Simulation summary

Q: What does r²SCAN give for SmOs₂B₂ (Fddd)?
A: The ρλ along the worst axis is 46.7 ×10⁻¹⁶ Ω m².

Task: estimate the r²SCAN result for Sc₃GaAl₂ (P4/mmm).
Answer: Sc 3d PDOS at EF (states/eV/Sc atom) 0.56, Ga 4s PDOS at EF (states/eV/Ga atom) 0.030, Ga 4p PDOS at EF (states/eV/Ga atom) 0.12 and Al 3p PDOS at EF (states/eV/Al atom) 0.097